{"formula": "LaPdSb₂", "sg": "P4/nmm", "xc": "r2SCAN+rVV10", "E_above_hull [meV atom⁻¹]": 10, "cohesive energy per atom [eV/atom]": 4.56, "density of states at the Fermi level [per eV per atom]": 0.68, "Sommerfeld constant without mass enhancement [mJ/(mol K²)]": 6.44, "ρ_calc [g/cm³]": 7.93, "formation energy per atom including spin-orbit coupling [eV/atom]": -0.988}
{"formula": "Cu₂Au₄Zn₅", "sg": "P2/m", "xc": "DFT-r2SCAN", "E_above_hull [meV atom⁻¹]": 54, "cohesive energy per atom [eV/atom]": 2.76, "density of states at the Fermi level [per eV per atom]": 0.27, "Sommerfeld constant without mass enhancement [mJ/(mol K²)]": 7.0, "ρ_calc [g/cm³]": 12.26, "formation energy per atom including spin-orbit coupling [eV/atom]": -0.154}
{"formula": "Ba₇P₃N", "sg": "Cmcm", "xc": "r2SCAN+rVV10", "E_above_hull [meV atom⁻¹]": 40, "cohesive energy per atom [eV/atom]": 3.82, "density of states at the Fermi level [per eV per atom]": 0.27, "Sommerfeld constant without mass enhancement [mJ/(mol K²)]": 7.0, "ρ_calc [g/cm³]": 4.68}
{"formula": "Zr4Ga3Ge", "sg": "Pmm2", "xc": "DFT-r2SCAN", "E_above_hull [meV atom⁻¹]": 0.0, "cohesive energy per atom [eV/atom]": 5.19, "density of states at the Fermi level [per eV per atom]": 0.48, "Sommerfeld constant without mass enhancement [mJ/(mol K²)]": 9.04, "ρ_calc [g/cm³]": 7.04}
{"formula": "ordered W₀.₅Mo₀.₅Te₀.₅SeS₀.₅", "sg": "P3m1", "xc": "r2SCAN+rVV10", "E_above_hull [meV atom⁻¹]": 80, "cohesive energy per atom [eV/atom]": 4.80, "density of states at the Fermi level [per eV per atom]": 0.05, "Sommerfeld constant without mass enhancement [mJ/(mol K²)]": 0.39, "ρ_calc [g/cm³]": 7.83, "formation energy per atom including spin-orbit coupling [eV/atom]": -0.553}
{"formula": "ordered SrCu₂Sb₀.₅As₁.₅", "sg": "P4̄m2", "xc": "DFT-r2SCAN", "E_above_hull [meV atom⁻¹]": 17, "cohesive energy per atom [eV/atom]": 3.60, "density of states at the Fermi level [per eV per atom]": 0.29, "Sommerfeld constant without mass enhancement [mJ/(mol K²)]": 3.40, "ρ_calc [g/cm³]": 6.60, "formation energy per atom including spin-orbit coupling [eV/atom]": -0.570}
{"formula": "Li3Ce2PaS6", "sg": "C2/m", "xc": "DFT-r2SCAN", "E_above_hull [meV atom⁻¹]": 64, "cohesive energy per atom [eV/atom]": 4.98, "density of states at the Fermi level [per eV per atom]": 0.51, "Sommerfeld constant without mass enhancement [mJ/(mol K²)]": 14.5, "ρ_calc [g/cm³]": 4.54, "formation energy per atom including spin-orbit coupling [eV/atom]": -1.912}
{"formula": "RuIrS₄", "sg": "P2₁/c", "xc": "DFT-r2SCAN", "E_above_hull [meV atom⁻¹]": 71, "cohesive energy per atom [eV/atom]": 4.75, "density of states at the Fermi level [per eV per atom]": 0.41, "Sommerfeld constant without mass enhancement [mJ/(mol K²)]": 5.76, "ρ_calc [g/cm³]": 7.69, "formation energy per atom including spin-orbit coupling [eV/atom]": -0.537}